formula	symmetry	theory	cell volume [Å³]	number of atoms in the cell
RbNb2O4	Cmc2_1	r2SCAN	429.5	28